Compound & Symmetry & Case & Method & AMSET thermopower at 300 K for 10¹⁹ cm⁻³ hole doping [μV K⁻¹] & Maximum p-type power factor at 300 K from AMSET [μW/(cm K²)] & Maximum p-type power factor along the best axis at 300 K from AMSET [μW/(cm K²)] & p-type power factor anisotropy at 300 K (AMSET, best-axis peak over worst-axis value at the same doping) & ZT_max (p-type, T = 300 K, κph assumed) \\
\hline
ordered In₀.₅Al₀.₅Sb & #122 & temperature: 300, bands: hse06, carriers: holes, doping: 19 & AMSET without the carriers' screening of phonons (r²SCAN's bands fitted to HSE06's, with spin-orbit coupling) & 239 & 17.7 & 17.9 & 1.0 & 0.41 \\